Calculated properties

| formula | space group | functional | result |
|---|---|---|---|
| Hf3Al2B4 | R32 | PET-OMAD-S (machine-learned potential) | volume of the unit cell (hexagonal axes, 27 atoms) 330.3 Å³; volume per atom 12.24 Å³ |
| Sr2AgO4 | I4/mmm | HISS | volume of the unit cell (Z = 2) 198.3 Å³ |
| NaCuTe | P4/nmm | PET-OMAD-S (machine-learned potential) | volume of the unit cell (Z = 2) 132.5 Å³; volume per atom 22.08 Å³ |
| tetragonal Ag16BiAl7B8Se32 | P-4, tetragonal | HSEsol | volume of the unit cell (Z = 1) 1380 Å³ |
| tetragonal lanthanum titanium aluminum oxide (La3TiAl2O9) | P4/mmm, tetragonal | SevenNet-l3i5 (machine-learned potential) | volume of the unit cell (15 atoms) 173.4 Å³ |
| monoclinic Hg2Ge2AsP3 | C2, monoclinic | r2SCAN | volume of the unit cell 369.6 Å³; number of formula units Z 2; volume per atom 23.10 Å³ |
| monoclinic thallium copper titanium telluride (TlCuTiTe3) | P21/m, monoclinic | PET-OMAD-S (machine-learned potential) | volume of the unit cell (Z = 2) 313.5 Å³ |
| TaNbS4 | Pm | r2SCAN+rVV10 | volume of the unit cell 118.3 Å³; number of formula units Z 1 |
| tetragonal Nb3Ru4Cu intermetallic | I4/mmm, tetragonal | PBEsol | volume of the unit cell (Z = 2) 236.1 Å³ |
| rhombohedral Cd5S3SeTe | R3m, rhombohedral | r2SCANh | volume of the unit cell (hexagonal axes) 832.1 Å³; number of atoms in the cell 30; volume per atom 27.74 Å³ |
| rock-salt GaN | Fm-3m | PBE | volume of the unit cell 78.78 Å³; number of atoms in the cell 8 |
| orthorhombic beryllium iron oxide (Be31FeO32) | Fmm2, orthorhombic | r2SCAN | volume of the unit cell (Z = 4) 1861 Å³ |